{"formula": "tetragonal Na2Li2Ba", "sg": "I4/mmm", "xc": "GGA-PBE", "total spin moment [μB/formula unit]": 0.00}
{"formula": "tetragonal CsLa2ZnTe4I", "sg": "I4/mcm", "xc": "r²SCAN", "total spin moment [μB/formula unit]": 0.00}
{"formula": "tetragonal Ba(PF6)2", "sg": "P-4m2", "xc": "r²SCAN+rVV10", "total spin moment [μB/formula unit]": 0.00}
{"formula": "Ca3Ni4Ga4", "sg": "I-43m", "xc": "GGA-PBE", "total spin moment [μB/formula unit]": 0.00}
{"formula": "tetragonal ZnIn2SnP4", "sg": "I-42m", "xc": "HSEsol", "total spin moment [μB/formula unit]": 0.00}
{"formula": "rhombohedral SrAgTiNbO6", "sg": "R3", "xc": "r²SCAN", "total spin moment [μB/formula unit]": 0.00}
{"formula": "rhombohedral Na8La2O7", "sg": "R-3m", "xc": "r²SCAN", "total spin moment [μB/formula unit]": 0.00}
{"formula": "orthorhombic LaIr5", "sg": "Imma", "xc": "r²SCAN", "total spin moment [μB/formula unit]": 0.00}
{"formula": "SrCa2MoO6", "sg": "P-1", "xc": "r²SCANh", "total spin moment [μB/formula unit]": 0.00}
{"formula": "rhombohedral BeReO3", "sg": "R-3c", "xc": "r²SCAN", "total spin moment [μB/formula unit]": 0.00}
{"formula": "monoclinic CsKAg4Te2Se", "sg": "C2/m", "xc": "r²SCAN+rVV10", "total spin moment [μB/formula unit]": 0.00}
{"formula": "Li4Cr3ZnO8", "sg": "R-3m", "xc": "PBE+U", "remark": "another spin order may be lower", "total spin moment [μB/formula unit]": 8.0}
{"formula": "BaGa2As2", "sg": "P21/c", "xc": "r²SCAN+rVV10", "total spin moment [μB/formula unit]": 0.00}
{"formula": "Zr2CCl2", "sg": "P-3m1", "xc": "r²SCAN+rVV10", "total spin moment [μB/formula unit]": 0.00}
{"formula": "monoclinic Na4NiI6F", "sg": "Cm", "xc": "r²SCAN+U+rVV10", "total spin moment [μB/formula unit]": 0.00}
{"formula": "rhombohedral TaFe", "sg": "R-3m", "xc": "r²SCAN", "total spin moment [μB/formula unit]": 0.00}
{"formula": "monoclinic GdGa2AlO6", "sg": "Cm", "xc": "GGA-PBE", "remark": "another spin order may be lower", "total spin moment [μB/formula unit]": 7.0}
{"formula": "tetragonal Co3Pt4Cu", "sg": "P4/mmm", "xc": "r²SCAN+rVV10", "total spin moment [μB/formula unit]": 7.61}
{"formula": "orthorhombic Ba2Te", "sg": "Pnma", "xc": "r²SCAN", "total spin moment [μB/formula unit]": 0.00}
{"formula": "triclinic CsCdI3", "sg": "P-1", "xc": "HSE", "total spin moment [μB/formula unit]": 0.00}
{"formula": "KMnO2", "sg": "P21/m", "xc": "r²SCAN+rVV10", "total spin moment [μB/formula unit]": 0.00}
{"formula": "tetragonal La3GaSeBr2", "sg": "P4/mmm", "xc": "r²SCAN+rVV10", "total spin moment [μB/formula unit]": 0.00}
{"formula": "cubic CdTe2", "sg": "Pa-3", "xc": "r²SCANh", "total spin moment [μB/formula unit]": 0.00}
{"formula": "monoclinic CdAl3Sb5", "sg": "P2/c", "xc": "r²SCAN+rVV10", "total spin moment [μB/formula unit]": 0.00}
{"formula": "orthorhombic RbCo2F7", "sg": "Cmmm", "xc": "PBE+U", "total spin moment [μB/formula unit]": 0.00}
{"formula": "trigonal RbLiRuF6", "sg": "P312", "xc": "HSE", "total spin moment [μB/formula unit]": 2.00}
{"formula": "rhombohedral NiMoO3", "sg": "R-3", "xc": "WC", "remark": "another spin order may be lower", "total spin moment [μB/formula unit]": 1.06}
{"formula": "MnCo2As", "sg": "Cmcm", "xc": "r²SCAN", "total spin moment [μB/formula unit]": 7.38}
{"formula": "hexagonal BaLa4Y5", "sg": "P-6m2", "xc": "GGA-PBE", "total spin moment [μB/formula unit]": 0.00}
{"formula": "rhombohedral CuAlSiO4", "sg": "R3c", "xc": "r²SCAN", "total spin moment [μB/formula unit]": 0.00}
{"formula": "orthorhombic K2CdF4", "sg": "Pbam", "xc": "r²SCAN", "total spin moment [μB/formula unit]": 0.00}
{"formula": "KSbS2", "sg": "C2/c", "xc": "r²SCAN", "total spin moment [μB/formula unit]": 0.00}